Computed values

When hole transport in triclinic Al3CuSe5 (space group P1) is calculated with HSE06 + spin-orbit coupling, the Seebeck coefficient at 900 K and a carrier concentration of 1e+18 cm⁻³ is 762 uV/K, the Seebeck coefficient at 900 K and a carrier concentration of 1e+19 cm⁻³ is 564 uV/K, the Seebeck coefficient at 900 K and a carrier concentration of 1e+20 cm⁻³ is 368 uV/K and the Seebeck coefficient at 900 K and a carrier concentration of 1e+21 cm⁻³ is 186 uV/K.
We ran r2SCAN + spin-orbit coupling on conduction electrons in trigonal Sr2BaAs2 (space group P-3m1) and found that its Seebeck coefficient at 900 K and a carrier concentration of 1e+18 cm⁻³ is -708 uV/K, its Seebeck coefficient at 900 K and a carrier concentration of 1e+19 cm⁻³ is -510 uV/K, its Seebeck coefficient at 900 K and a carrier concentration of 1e+20 cm⁻³ is -315 uV/K and its Seebeck coefficient at 900 K and a carrier concentration of 1e+21 cm⁻³ is -135 uV/K.
We ran HSE06 + spin-orbit coupling on conduction electrons in monoclinic ZrGe2F8 (space group C2/m) and found that its Seebeck coefficient at 900 K and a carrier concentration of 1e+18 cm⁻³ is -795 uV/K, its Seebeck coefficient at 900 K and a carrier concentration of 1e+19 cm⁻³ is -596 uV/K, its Seebeck coefficient at 900 K and a carrier concentration of 1e+20 cm⁻³ is -398 uV/K and its Seebeck coefficient at 900 K and a carrier concentration of 1e+21 cm⁻³ is -201 uV/K.
We ran HSE06 + spin-orbit coupling on conduction electrons in monoclinic Na3GaH2P2O9 (space group C2/m) and found that its Seebeck coefficient at 900 K and a carrier concentration of 1e+18 cm⁻³ is -545 uV/K, its Seebeck coefficient at 900 K and a carrier concentration of 1e+19 cm⁻³ is -348 uV/K and its Seebeck coefficient at 900 K and a carrier concentration of 1e+20 cm⁻³ is -165 uV/K.
When electrons in Li2TaNbO6 (space group P4mm) is calculated with r2SCAN + spin-orbit coupling, the Seebeck coefficient at 900 K and a carrier concentration of 1e+18 cm⁻³ is -656 uV/K, the Seebeck coefficient at 900 K and a carrier concentration of 1e+19 cm⁻³ is -458 uV/K, the Seebeck coefficient at 900 K and a carrier concentration of 1e+20 cm⁻³ is -260 uV/K and the Seebeck coefficient at 900 K and a carrier concentration of 1e+21 cm⁻³ is -77 uV/K.
When hole transport in corundum-type Tm2S3 is calculated with HSE06, the Seebeck coefficient at 900 K and a carrier concentration of 1e+18 cm⁻³ is 760 uV/K, the Seebeck coefficient at 900 K and a carrier concentration of 1e+19 cm⁻³ is 562 uV/K, the Seebeck coefficient at 900 K and a carrier concentration of 1e+20 cm⁻³ is 366 uV/K and the Seebeck coefficient at 900 K and a carrier concentration of 1e+21 cm⁻³ is 185 uV/K.
When conduction electrons in hexagonal InYSeS (space group P-6m2) is calculated with HSE06 + spin-orbit coupling, the Seebeck coefficient at 900 K and a carrier concentration of 1e+18 cm⁻³ is -701 uV/K, the Seebeck coefficient at 900 K and a carrier concentration of 1e+19 cm⁻³ is -513 uV/K, the Seebeck coefficient at 900 K and a carrier concentration of 1e+20 cm⁻³ is -321 uV/K and the Seebeck coefficient at 900 K and a carrier concentration of 1e+21 cm⁻³ is -150 uV/K.
We ran r2SCAN + spin-orbit coupling on hole transport in cubic AgPF6 (space group Fm-3m) (remark: The holes are so heavy that they may hop rather than move in bands, which the calculation assumes) and found that its Seebeck coefficient at 900 K and a carrier concentration of 1e+18 cm⁻³ is 884 uV/K, its Seebeck coefficient at 900 K and a carrier concentration of 1e+19 cm⁻³ is 686 uV/K, its Seebeck coefficient at 900 K and a carrier concentration of 1e+20 cm⁻³ is 487 uV/K and its Seebeck coefficient at 900 K and a carrier concentration of 1e+21 cm⁻³ is 287 uV/K.
We ran HSE06 + spin-orbit coupling on conduction electrons in cubic PtLi2H6 (space group Fm-3m) and found that its Seebeck coefficient at 900 K and a carrier concentration of 1e+18 cm⁻³ is -615 uV/K, its Seebeck coefficient at 900 K and a carrier concentration of 1e+19 cm⁻³ is -417 uV/K, its Seebeck coefficient at 900 K and a carrier concentration of 1e+20 cm⁻³ is -225 uV/K and its Seebeck coefficient at 900 K and a carrier concentration of 1e+21 cm⁻³ is -75 uV/K.
We ran r2SCAN + spin-orbit coupling on conduction electrons in tetragonal Ga2SiSe (space group I-42d) and found that its Seebeck coefficient at 900 K and a carrier concentration of 1e+18 cm⁻³ is -652 uV/K, its Seebeck coefficient at 900 K and a carrier concentration of 1e+19 cm⁻³ is -456 uV/K, its Seebeck coefficient at 900 K and a carrier concentration of 1e+20 cm⁻³ is -269 uV/K and its Seebeck coefficient at 900 K and a carrier concentration of 1e+21 cm⁻³ is -123 uV/K.
When holes in InAlSb2 (space group I-42d) is calculated with HSE06 + spin-orbit coupling, the Seebeck coefficient at 900 K and a carrier concentration of 1e+18 cm⁻³ is 575 uV/K, the Seebeck coefficient at 900 K and a carrier concentration of 1e+19 cm⁻³ is 380 uV/K, the Seebeck coefficient at 900 K and a carrier concentration of 1e+20 cm⁻³ is 197 uV/K and the Seebeck coefficient at 900 K and a carrier concentration of 1e+21 cm⁻³ is 78 uV/K.
We ran r2SCAN + spin-orbit coupling on hole transport in tetragonal Cu2ThSi2 (space group I4/mmm) (remark: The undoped crystal's own electrons and holes change the coefficient by 10 μV/K or more up to 10²¹ per cm³ at 300 K, up to 10²¹ at 600 K and up to 10²¹ at 900 K, and the second set's often at heavier doping and lower temperature too. Those values, of which some even have their sign reversed, hang on the overlap, and on giving electrons and holes the same relaxation time. r2SCAN can close a real gap) and found that its Seebeck coefficient at 900 K and a carrier concentration of 1e+18 cm⁻³ is -3 uV/K, its Seebeck coefficient at 900 K and a carrier concentration of 1e+19 cm⁻³ is -2 uV/K, its Seebeck coefficient at 900 K and a carrier concentration of 1e+20 cm⁻³ is -2 uV/K and its Seebeck coefficient at 900 K and a carrier concentration of 1e+21 cm⁻³ is 1 uV/K.